First-principles data

Q: What does optB86b-vdW give for tetragonal Ge₂CoZnS₄ in P4/mmm (remark: doubtful; another spin order may be lower)?
A: The magnetic moment per formula unit is 0.92 μB.

Q: What does HSEsol give for Cd4GeSe6 in Cc?
A: The magnetic moment per formula unit is 0.00 μB.

Task: estimate the r2SCAN result for orthorhombic Hf₂Ni₃Si₄ in Cmce.
Answer: magnetic moment per formula unit 0.00 μB

Task: estimate the r2SCAN result for brannerite-type ZnV₂O₆.
Answer: magnetic moment 0.00 μB per formula unit